Formula  Space group  Functional  Hull distance [meV/atom]  Cohesive energy [eV per atom]  Density [g/cm³]  E_form (SOC) [eV per atom]
C10H8BiCl3N2  P-1  r2SCAN+rVV10  218  4.86  2.51  -0.186